Calculated properties

compound & symmetry & theory & mean Bader charge (Ba) [e] & mean Bader charge (Au) [e] & mean Bader charge (Al) [e] \\
\hline
Ba$_2$AuAl$_2$ & #15 & r2SCAN & 1.10 & -2.49 & 0.14 \\